First-principles data

optB86b-vdW run on rhombohedral Sn2Te3 in R-3m finished: conventional cell volume (hexagonal axes) = 473.0 Å³, number of atoms in the cell = 15, volume per atom = 31.53 Å³
r2SCAN run on hexagonal CaNi2Si in P63/mmc finished: conventional cell volume = 133.8 Å³, number of formula units Z = 2
PBE run on B2 RuTi in Pm-3m finished: conventional cell volume (Z = 1) = 29.21 Å³, volume per atom = 14.60 Å³
PET-MAD-S 1.6+D3(BJ) (machine-learned potential) run on tetragonal CO2 (carbon dioxide) in P42/mnm finished: conventional cell volume = 85.13 Å³, number of atoms in the cell = 6
PBE+D3(BJ) run on monoclinic WMo3S8 in Pm finished: conventional cell volume = 210.0 Å³, number of atoms in the cell = 12, volume per atom = 17.50 Å³
PET-MAD-S 1.6+D3(BJ) (machine-learned potential) run on triclinic C26H26Cl2N2S3 in P-1 finished: conventional cell volume = 1268 Å³, number of atoms in the cell = 118
SevenNet-l3i5 (machine-learned potential) run on cubic Pd (palladium) in Fm-3m finished: conventional cell volume (4 atoms) = 61.85 Å³
SOGGA11 run on rhombohedral MoV2TaC4 in R3m finished: conventional cell volume (hexagonal axes) = 243.0 Å³, number of atoms in the cell = 24, volume per atom = 10.12 Å³
r2SCAN run on hexagonal Li2NiGe in P63/mmc finished: conventional cell volume = 117.8 Å³, number of formula units Z = 2
MACE-MPA-0 (machine-learned potential) run on orthorhombic YRhC2 in Amm2 finished: conventional cell volume = 109.4 Å³, number of atoms in the cell = 8
r2SCAN run on tetragonal La2Ir4GeSb3 in P-4m2 finished: conventional cell volume (Z = 1) = 210.1 Å³
r2SCAN run on monoclinic Ir4GeAs3 in Pm finished: conventional cell volume (Z = 1) = 126.9 Å³
PET-OMAD-S (machine-learned potential) run on Sc2InAlN4 in R-3m finished: conventional cell volume (hexagonal axes) = 259.0 Å³, number of formula units Z = 3
rev-vdW-DF2 run on tetragonal Sc3CuNi2 in P4/mmm finished: conventional cell volume (6 atoms) = 95.81 Å³, volume per atom = 15.97 Å³
PBEsol run on orthorhombic Na2MgSe2 in Ibam finished: conventional cell volume = 502.1 Å³, number of formula units Z = 4
r2SCAN run on monoclinic Ca3Ac2Sb3O14 in C2/m finished: conventional cell volume = 620.0 Å³, number of formula units Z = 2
r2SCAN run on RuPdGa2 in Pmma finished: conventional cell volume (8 atoms) = 111.7 Å³
r2SCAN run on tetragonal BaHg2Pb2 in I4/mmm finished: conventional cell volume = 317.4 Å³, number of atoms in the cell = 10
PBEsol run on Ba2Zn2PAsO in Cm finished: conventional cell volume = 299.4 Å³, number of atoms in the cell = 14
PBE+U run on rhombohedral K2MnNiF6 in R3m finished: conventional cell volume (hexagonal axes) = 924.6 Å³, number of formula units Z = 6
r2SCAN run on orthorhombic MoPO4 in Cmcm finished: conventional cell volume (24 atoms) = 277.7 Å³
r2SCAN run on hexagonal TiNbMn4 in P63mc finished: conventional cell volume (Z = 2) = 172.9 Å³, volume per atom = 14.41 Å³
SevenNet-0 (machine-learned potential) run on tetragonal PdNi3Al4 in P4/mmm finished: conventional cell volume = 101.4 Å³, number of formula units Z = 1, volume per atom = 12.68 Å³
r2SCAN run on trigonal Sn7Si in P3m1 finished: conventional cell volume = 265.9 Å³, number of formula units Z = 1